{"formula": "Hg3Ga3Sb2AsTe3", "sg": "Cm", "xc": "HSE06", "remark": "doubtful: it includes the strain energy of another functional's geometry", "energy of mixing ΔE_mix (reference states: HgGaSbTe and HgGaAsTe, both in space group R3m) [meV per atom]": -1.239}